First-principles data

SnGe4Si5 in I-4 was studied in HSE, where its magnetic moment equals 0.00 μB/formula unit.
Mn2Lu5C7 in Cmmm was studied in GGA-PBE, where its net magnetic moment equals 0.00 μB/formula unit.
Within r²SCAN, PtCo in Pm-3m (remark: another spin order may be lower) is found to have a total magnetic moment per formula unit of 2.44 μB.
Cu3CaSiGe3O12 in R-3 was studied in GGA-PBEsol (remark: another spin order may be lower), where its magnetic moment equals 3.0 μB/formula unit.
Zr3O in P6_322 was studied in r²SCAN, where its magnetic moment per formula unit equals 0.00 μB.
TmMn2Ge2 in I4/mmm was studied in SCAN+rVV10 (remark: other calculations of this phase find no net moment), where its magnetic moment equals 6.33 μB/formula unit.
PaEuO4 in R-3m was studied in r²SCAN, where its magnetic moment equals 6.0 μB/formula unit.
Fe5MnO8 in F-43m was studied in WC (remark: another spin order may be lower), where its net moment m per formula unit equals 9.00 μB.
FePtPdNi in Pmmm was studied in PW91, where its total magnetic moment equals 4.78 μB/formula unit.
CuCsSiS3 in P2_1 was studied in r²SCAN+rVV10, where its total magnetic moment per formula unit equals 0.00 μB.
Within HSEsol, Ni3AgRu2 in Pm (remark: another spin order may be lower) is found to have a magnetic moment per formula unit of 6.53 μB.
Within r²SCAN+rVV10, Zr3Mg7As4Se6 in R-3m is found to have a total magnetic moment per formula unit of 0.00 μB.
IrAg2SrCl8 in P2/m was studied in r²SCAN+rVV10, where its net moment m per formula unit equals 0.00 μB.
Within r²SCAN, Ga5Bi3O12 in Ia-3d is found to have a net magnetic moment of 0.00 μB/formula unit.
IrNaRbCl6 in P312 was studied in r²SCAN+rVV10, where its total moment μ_tot equals 0.00 μB per formula unit.
Au4Pd3Ca2 in Fmmm was studied in r²SCAN, where its magnetic moment equals 0.00 μB/formula unit.
Yb2Te5O13 in P-1 was studied in r²SCAN+rVV10, where its total spin moment per formula unit equals 0.00 μB.
Within r²SCAN+rVV10, tephroite (Mn2SiO4) (remark: in its own antiferromagnetic order) is found to have a total magnetic moment of 0.00 μB/formula unit.
Within r²SCAN+rVV10, Sn2Al2BeN4 in R-3m is found to have a total spin moment per formula unit of 0.00 μB.
Within r²SCAN, Cu2CdGaO4 in I-42m (remark: the magnetic order is undecided) is found to have a total magnetic moment per formula unit of 0.00 μB.
Within r²SCAN+rVV10, RbAsH2 in Amm2 is found to have a magnetic moment of 0.00 μB per formula unit.
Within r²SCAN, In2BaPo4 in I422 is found to have a magnetic moment of 0.00 μB/formula unit.
CaFeIrGe2 in C2 was studied in r²SCAN (remark: another spin order may be lower), where its total spin moment equals 2.51 μB per formula unit.
Ag2CuF4 in Cmce was studied in r²SCAN (remark: other calculations of this phase find no net moment), where its magnetic moment per formula unit equals 1.00 μB.
Mo2CaO4 in I4_1/amd was studied in rSCAN, where its magnetic moment equals 0.00 μB per formula unit.
Within optB88-vdW+U, C8H12Cl4N4O2V2 in P-1 is found to have a total spin moment of 2.00 μB per formula unit.
PbPdTi in Pnma was studied in GGA-PBEsol, where its total spin moment equals 0.00 μB/formula unit.
Within DFT-LDA, Nb2WVO8 in P2/m (remark: another spin order may be lower) is found to have a total spin moment per formula unit of 1.47 μB.
Within r²SCAN, corundum-type Ti2O3 in R-3c is found to have a magnetic moment of 0.00 μB/formula unit.
Within r²SCAN, Ir2Al2Sr4SbAsO6 in Pc is found to have a net moment m per formula unit of 0.00 μB.
C12H20Ca2CuN6O22 in P-1 was studied in r²SCAN+rVV10, where its magnetic moment per formula unit equals 1.00 μB.
Ta4SrNa3O12 in Amm2 was studied in r²SCAN, where its total magnetic moment per formula unit equals 0.00 μB.